Calculated properties

Within OFR2, Hf2TiN3 (I4/mmm) is found to have a conventional cell volume of 130.5 Å³, a number of atoms in the cell of 12 and a volume per atom of 10.87 Å³. Within r²SCAN, ZnLiSb (P4/nmm, no. 129) is found to have a conventional cell volume (6 atoms) of 125.1 Å³ and a volume per atom of 20.85 Å³.